r2SCAN predicts that the neutral oxygen interstitial in Zn3S2Te [#160] (24-atom cell) has a maximum atomic displacement in the host lattice of 0.555 Å.
r2SCAN predicts that the neutral oxygen interstitial in Au2Pd2Mo [#164] (35-atom cell) has a maximum atomic displacement in the host lattice of 0.209 Å.
r2SCAN predicts that a neutral Rb interstitial in RbNiInCl6 [P312] (27-atom cell) has a maximum atomic displacement in the host lattice of 0.304 Å.
r2SCAN predicts that the neutral oxygen interstitial in TiSi2NbC4 [#156] (32-atom cell) has a maximum atomic displacement in the host lattice of 0.100 Å.
HSE06 predicts that a neutral oxygen-site vacancy (next to 1 Ta) in VTa2O6 [#12] (36-atom cell) has a maximum atomic displacement in the host lattice of 0.211 Å.